Calculated properties

Calculations on the (10-12) facet of WAlCN (P63mc) with r2SCAN meta-GGA (remark: may be polar) yield an E_surf of 2.98 J/m².